Calculations on a Nd₄GeTe₃(100) slab in I4/mmm with r2SCAN yield a surface energy σ of 0.49 J/m^2.